DFT results

r2SCAN+rVV10 run on rhombohedral MoB2(10-14) grown on tetragonal Zr3GeO8(101) (remark: this method failed a lab check: work of separation) finished: interfacial work of separation = 1.62 J m-2
r2SCAN+rVV10 run on B2O3(01−11) with a Pt(111) overlayer (remark: this method failed a lab check: a work of adhesion's change between two substrates) finished: interfacial work of separation = 0.40 J m-2, work of adhesion (capped at twice the metal surface energy) = 0.40 J m-2, contact angle (CA) = 144 degrees
r2SCAN+rVV10 run on Ba(110) on KBr(110) (rock salt structure) (remark: this method failed a lab check: a work of adhesion's change between two substrates) finished: interfacial work of separation = 0.36 J m-2, work of adhesion (capped at twice the metal surface energy) = 0.36 J m-2, contact angle (CA) = 96 degrees
r2SCAN+rVV10 run on tetragonal MnPd(101) grown on hexagonal Hf(0001) finished: interfacial work of separation = 3.82 J m-2, minimum interfacial distance = 2.61 Å, junction contact potential = 0.13 eV
r2SCAN+rVV10 run on body-centered cubic Mo(111) grown on hexagonal Pt2Si3(0001) finished: interfacial work of separation = 4.23 J m-2, minimum interfacial distance = 2.45 Å, junction contact potential = -0.412 eV
r2SCAN+rVV10 run on Pm-3m YPt3(100) on I4/mmm Bi2O2Se(101) (remark: this method failed a lab check: work of separation) finished: interfacial work of separation = 1.84 J m-2
r2SCAN+rVV10 run on Cmcm ZrSi2(010) on P63/mcm Ti5Si3(0001), fit 4 finished: interfacial work of separation = 4.00 J m-2, minimum interfacial distance = 2.39 Å, junction contact potential = 1.83 eV
r2SCAN+rVV10 run on I41/amd Sn(110) on I-4 Ni3P(110) finished: interfacial work of separation = 2.06 J m-2, minimum interfacial distance = 2.50 Å, junction contact potential = -0.327 eV
r2SCAN+rVV10 run on tetragonal FePt(001) grown on tetragonal ZnGa2Se4(100) (remark: this method failed a lab check: work of separation) finished: interfacial work of separation = 1.92 J m-2
r2SCAN+rVV10 run on AlB2-type ThNi2(10-10) grown on cubic GeTe(111) (remark: this method failed a lab check: work of separation) finished: interfacial work of separation = 3.21 J m-2
r2SCAN+rVV10 run on I4/mmm Ba2ZrO4(001) on R-3m CuGaO2(01-12) finished: interfacial work of separation = 1.02 J m-2, minimum interfacial distance = 1.95 Å, dipole potential step across the interface = -2.52 eV
r2SCAN+rVV10 run on palmierite-type Ba3V2O8(0001) grown on hexagonal GaN(11-20) finished: interfacial work of separation = 0.68 J m-2, minimum interfacial distance = 2.01 Å, dipole potential step across the interface = -3.20 eV
r2SCAN+rVV10 run on cubic CdTe(110) grown on chalcopyrite AgInTe2(110) finished: interfacial work of separation = 0.739 J m-2, minimum interfacial distance = 2.76 Å, dipole potential step across the interface = -0.0860 eV
r2SCAN+rVV10 run on Al-terminated Ti2AlC(0001) with a La(111) overlayer finished: interfacial work of separation = 2.38 J m-2, work of adhesion (capped at twice the metal surface energy) = 1.70 J m-2, contact angle (CA) = 0 degrees, separation between the metal and substrate slabs = 2.54 Å
r2SCAN+rVV10 run on F-43m ScPtSb(110) on Cmc21 ZrGeTe4(010) finished: interfacial work of separation = 0.61 J m-2, minimum interfacial distance = 2.56 Å, dipole potential step across the interface = -0.42 eV
r2SCAN+rVV10 run on rhombohedral YOF(01-12) grown on tetragonal SrTiN2(001), lattice match 2 finished: interfacial work of separation = 0.537 J m-2, minimum interfacial distance = 2.54 Å, dipole potential step across the interface = 0.444 eV
r2SCAN+rVV10 run on Sn(100) on YAlO3(001) (orthorhombic perovskite structure) (remark: this method failed a lab check: a work of adhesion's change between two substrates) finished: interfacial work of separation = 0.87 J m-2, work of adhesion (capped at twice the metal surface energy) = 0.87 J m-2
r2SCAN+rVV10 run on chalcopyrite CuInTe2(110) grown on tetragonal InGaSb2(100) [zincblende (110)] finished: interfacial work of separation = 1.03 J m-2, minimum distance across the interface = 2.54 Å, potential energy step across the interfacial dipole layer = 0.18 eV
r2SCAN+rVV10 run on tetragonal Cu2HgGeS4(001) grown on cubic SrTiO3(100) finished: interfacial work of separation = 0.874 J m-2, minimum interfacial distance = 1.93 Å, dipole potential step across the interface = -0.212 eV
r2SCAN+rVV10 run on tetragonal CuAl2(110) grown on SiC(110) [F-43m] (remark: this method failed a lab check: work of separation) finished: interfacial work of separation = 2.65 J m-2
r2SCAN+rVV10 run on P-Ti3AlC(100) grown on cubic PbS(100) (remark: this method failed a lab check: work of separation) finished: interfacial work of separation = 1.92 J m-2
r2SCAN+rVV10 run on H-phase Ti2AlN(0001) grown on tetragonal AuI(001) (remark: this method failed a lab check: work of separation) finished: interfacial work of separation = 0.248 J m-2
r2SCAN+rVV10 run on F-43m GaP(110) on Fm-3m ThO2(110) finished: interfacial work of separation = 1.46 J m-2, minimum interfacial distance = 1.94 Å, dipole potential step across the interface = 2.94 eV
r2SCAN+rVV10 run on cubic BaMoO3(111) grown on orthorhombic Li2PdO2(011) (remark: this method failed a lab check: work of separation) finished: interfacial work of separation = 1.88 J m-2